First-principles data

At the derived from AMSET without the carriers' screening of phonons (r2SCAN's bands fitted to HSE06's, with spin-orbit coupling), and from the phonons' Boltzmann equation (r2SCAN+rVV10) level, Sr$_{3}$SnI$_{2}$ (C2/c) shows a peak figure of merit with electrons at 900 K for the lattice scaled from 300 K of 1.78.